Calculated properties

Q: What does DFT-r2SCAN give for HfSnO4 (C2/c)?
A: The average distance from Hf to its 8 nearest neighbors is 2.223 Å.